crystal & symmetry & functional & result \\
\hline
ZnMnAl4Se8 & P-4 & r2SCAN+rVV10 & electrons per atom (filled shells, Zn 3d) 10; band centre from the valence band top (filled shells, Zn 3d) -6.31 eV; electrons per atom (filled shells, Mn 3d) 5.3; band centre from the valence band top (filled shells, Mn 3d) -2.38 eV; electrons per atom (filled shells, Al 3p) 1.7; electrons per atom (filled shells, Se 4p) 4.7 \\
monoclinic Ga3W2Sc4C3 & C2/c & DFT (r2SCAN) & electrons per atom (filled shells, Ga 4p) 2.3; band centre from the Fermi level (filled shells, Ga 4p) -2.67 eV; electrons per atom (filled shells, C 2p) 3.3; band centre from the Fermi level (filled shells, C 2p) -3.70 eV \\
orthorhombic AlCo9La2 & Cmmm & DFT (r2SCAN) & electrons per atom (filled shells, Al 3p) 2.5; band centre from the Fermi level (filled shells, Al 3p) -3.13 eV \\
monoclinic Pb2CdO2At2 & C2/m & r2SCAN+rVV10 & electrons per atom (filled shells, Cd 4d) 9.9; band centre from the valence band top (filled shells, Cd 4d) -7.86 eV; electrons per atom (filled shells, Pb 6s) 1.8; band centre from the valence band top (filled shells, Pb 6s) -6.35 eV; electrons per atom (filled shells, Pb 6p) 1.2; band centre from the valence band top (filled shells, Pb 6p) -2.75 eV \\